compound, space group, theory, 11 component of the elastic stiffness tensor in Voigt notation [GPa], 12 component of the elastic stiffness tensor in Voigt notation [GPa], 13 component of the elastic stiffness tensor in Voigt notation [GPa], 33 component of the elastic stiffness tensor in Voigt notation [GPa], 44 component of the elastic stiffness tensor in Voigt notation [GPa]
EuHg2, P6/mmm, r2SCAN, 96.5, 47.9, 24.1, 40.9, 10.8